First-principles data

Crystal  Space group  Method  Temperature derivative of thermal pressure in the a direction at room temperature [MPa/K]  Thermal pressure slope ∂Pth/∂T along b at room temperature [MPa/K]  Thermal pressure coefficient along the c axis at room temperature [MPa/K]
Hf5BN4  I4/m  r²SCAN  4.7  4.7  5.1